DFT results

Q: What does r2SCAN give for the V-W-Rh compound VWRh₂ (space group No. 123)?
A: The modulus of rigidity is 128 GPa, the E is 333 GPa, the Poisson's ratio is 0.31, the mass per unit volume is 13.1 g/cm^3, the incompressibility K is 285 GPa and the AU is 1.4.

Task: estimate the r2SCAN result for inverse spinel Ga₂NiO₄ (space group No. 74).
Answer: modulus of rigidity 92 GPa and E 241 GPa

Experiment gives Ni2O7P2 (C2/m) a density of 4.1698 g/cm³ (β, single crystal, 853 K, X-ray density, high-temperature Weissenberg X-ray).
Task: estimate the r2SCAN+U result for beta-Ni₂O₇P₂.
Answer: modulus of rigidity 68.5 GPa, E 178 GPa, Poisson's ratio 0.30, mass per unit volume 4.18 g/cm^3, incompressibility K 148 GPa and AU 0.90

Q: What does r2SCAN give for Mo₆S₄Se₄Y (space group No. 1)?
A: The modulus of rigidity is 27.7 GPa, the E is 72.8 GPa, the Poisson's ratio is 0.31, the mass per unit volume is 6.20 g/cm^3, the incompressibility K is 47.1 GPa and the AU is 5.1.

Q: What does r2SCAN+rVV10 give for vanadium oxide (VO₃) (space group No. 12)?
A: The modulus of rigidity is 20.5 GPa, the E is 52.2 GPa, the Poisson's ratio is 0.28, the mass per unit volume is 3.02 g/cm^3, the incompressibility K is 12.6 GPa and the AU is 12.

Q: What does r2SCAN give for zinc-blende BeS (space group F-43m)?
A: The modulus of rigidity is 70 GPa and the E is 169 GPa.

Task: estimate the r2SCAN+rVV10 result for GeSc₅Te₅ (space group No. 12).
Answer: modulus of rigidity 40.3 GPa, E 98.7 GPa, Poisson's ratio 0.23, mass per unit volume 5.39 g/cm^3, incompressibility K 59.9 GPa and AU 0.56

Q: What does r2SCAN+U give for chromium titanium vanadium oxide (CrTiV₂O₆) (space group No. 146)?
A: The modulus of rigidity is 88.9 GPa, the E is 235 GPa, the Poisson's ratio is 0.32, the mass per unit volume is 4.87 g/cm^3, the incompressibility K is 216 GPa and the AU is 0.17.